First-principles data

Crystal; Symmetry; Theory; in-plane (ab) hole effective mass [m₀]
AgBr5Na4; R-3m; r2SCAN+rVV10; 2.0